* W3MoSe2Te6 (Pm): r2SCAN+D3(BJ) unit-cell volume 294.5 Å³, number of formula units Z 1
* Al1 F8 In2 Y1 (P-1): r2SCAN+rVV10 unit-cell volume 182.1 Å³, number of formula units Z 1
* In3 O6 Sc1 (P-3m1): GGA-PBEsol unit-cell volume (Z = 1) 130.4 Å³
* SrCaN (P3m1): r2SCAN+rVV10 unit-cell volume 79.20 Å³, number of atoms in the cell 3
* ThNiSi (I41md): r²SCAN unit-cell volume 232.9 Å³, number of formula units Z 4
* Cd2 S1 Se1 (P3m1): SevenNet-l3i5 (machine-learned potential) unit-cell volume 112.3 Å³, number of formula units Z 1
* S1 Se1 Zn2 (P-4m2): r²SCAN unit-cell volume 168.8 Å³, number of formula units Z 2
* Pd5Cu (P-62m): MACE-MPA-0 (machine-learned potential) unit-cell volume (Z = 1) 90.58 Å³